DFT results

When a (110) slab of strontium bismuth oxide Sr₅Bi₂O₂ [Ima2] is calculated with r2SCAN, the specific surface energy is 0.61 J m-2.
We ran PET-OMat-S (machine-learned potential) on the cesium rubidium palladium telluride CsRb₃Pd₂Te₄ [C2] and found that its shear sound speed (polycrystalline) is 1.276 km s⁻¹ and its elastic-constant Debye temperature T_D is 127.6 K.
We ran HSE06 on K2NiF4-type Ca₂SiO₄ (uniaxial [110] strain of +2.4%) and found that its computed E_gap is 6.17 eV.
When the Sc-Ni-Bi compound ScNiBi₂ [P4/nmm] is calculated with PET-OMat-S (machine-learned potential), the volume is 22.5 Å^3/atom.
When the magnesium manganese molybdenum oxide MgMn₂MoO₆ [P1] is calculated with r2SCAN+U, the volume is 11.0 Å^3/atom.
When the potassium tin fluoride KSnF₃ [P1̄] is calculated with r2SCAN, the average QTAIM charge of K is 0.90 e, the average QTAIM charge of Sn is 1.52 e and the average QTAIM charge of F is -0.81 e.
We ran r2SCAN+rVV10 on grumiplucite (Bi2HgS4) [C2/m] and found that its elastic modulus c11 is 47.8 GPa, its elastic modulus c12 is 26.4 GPa, its elastic modulus c13 is 24.5 GPa, its elastic modulus c22 is 77.4 GPa, its elastic modulus c23 is 15.9 GPa and its elastic modulus c33 is 73.8 GPa.
When BaSb2O6 [P-31m] is calculated with WC (remark: doubtful: it includes the strain energy of another functional's geometry), the formation energy is -1.96 eV atom⁻¹.
When the strontium yttrium zinc oxide SrY₂ZnO₅ [Imm2] is calculated with r2SCAN, the density is 5.59 g/cm³, the energy above the convex hull of competing phases is 63 meV atom⁻¹ and the atomization energy per atom is 5.98 eV atom⁻¹.
We ran r2SCAN on open-framework Si (Si24) (at a temperature of 300 K) and found that its cubic force at classical thermal amplitudes (% of harmonic) is 14, its four-phonon percentage of the total scattering rate of heat-carrying phonons is 5 and its off-diagonal contribution to lattice thermal conductivity in percent is 0.00.
We ran r2SCAN+rVV10 on the rubidium telluride RbTe₆ [C2/c] and found that its N(E_F) is 0.13 per eV per atom.
We ran r2SCAN+rVV10 on Ba5In4Te4S7 [Imm2] (at 600 K) and found that its median heat-carrier MFP is 8.6 nm, its median velocity of the phonons responsible for heat conduction is 1.5 km s⁻¹ and its median τ_ph (heat carriers) is 5.4 ps.
We ran LDA (VWN) on the Ti-Ga compound Ti₃Ga [I4/mmm] and found that its computed E_gap is 0.00 eV.
We ran r2SCAN on the Ti-Pt-In compound TiPt₆In [P4/mmm] and found that its 3d-projected electron count per Ti site in the occupied bands is 2.7, its Ti 3d-band center vs. E_F (occupied states) is -3.10 eV, its 5d-projected electron count per Pt site in the occupied bands is 9.0, its Pt 5d-band center vs. E_F (occupied states) is -3.54 eV, its 5s-projected electron count per In site in the occupied bands is 1.2 and its In 5s-band center vs. E_F (occupied states) is -6.41 eV.
When the lanthanum manganese silicide LaMnSi [P4/nmm] is calculated with PBEsol, the ρ (I ∥ a) at room temperature is 240 μΩ-cm and the c-axis resistivity at room temperature is 180 μΩ-cm.
When interstitial Fe in MgAl2GeN4 [I-42m] is calculated with r2SCAN, against HSE06's band edges, the donor transition level below the conduction band minimum is 1.49 eV, the acceptor charge transition level referenced to the VBM is 4.53 eV and the deepest defect transition level, from the nearer of the VBM and CBM is 1.99 eV.